Calculated properties

DFT-PBEsol run on sigma-Ni₂P₂O₇ (remark: not the ground state) finished: total magnetic moment = 4.00 μB/formula unit
vdW-DF-cx run on CrNi₂Pd [P4/mmm] finished: total magnetic moment = 2.22 μB/formula unit
DFT (r2SCAN) run on SrMg₈Al₄ [I4/mmm] finished: total magnetic moment = 0.00 μB/formula unit
DFT (r2SCAN) run on Hf₂BiP [P6₃/mmc] finished: total magnetic moment = 0.00 μB/formula unit
r2SCAN+rVV10 run on RhInSb2 [Cmce] finished: total magnetic moment = 0.00 μB/formula unit
rev-vdW-DF2 run on CrSSe [P3m1] (remark: another spin order may be lower) finished: total magnetic moment = 2.11 μB/formula unit
DFT-PBEsol run on AgFe₄MnSe₈ [F4̄3m] (remark: not the ground state) finished: total magnetic moment = 6.07 μB/formula unit
r2SCAN+rVV10 run on SnGeSe₂ [Pmc2₁] finished: total magnetic moment = 0.00 μB/formula unit
DFT (r2SCAN) run on Sc₂HfSnB [P4/mmm] finished: total magnetic moment = 0.00 μB/formula unit
r2SCAN+rVV10 run on La₂CuAuGa₄ [Amm2] finished: total magnetic moment = 0.00 μB/formula unit
r2SCAN+rVV10 run on HfTi₄Se₁₀ [P3̄m1] finished: total magnetic moment = 0.00 μB/formula unit
r2SCAN+U run on TiTaO₄ [F222] (remark: the magnetic order is undecided) finished: total magnetic moment = 0.95 μB/formula unit
DFT (r2SCAN) run on Li2Mg2Ag5 [I4/mmm] finished: total magnetic moment = 0.00 μB/formula unit
DFT-PBEsol run on ScTiMo₂C₄ [P3̄m1] finished: total magnetic moment = 0.00 μB/formula unit
r2SCAN+rVV10 run on Li2GeC3Br4 [P-3m1] finished: total magnetic moment = 0.00 μB/formula unit
DFT (r2SCAN) run on Th₂SnPo [R3m] finished: total magnetic moment = 0.00 μB/formula unit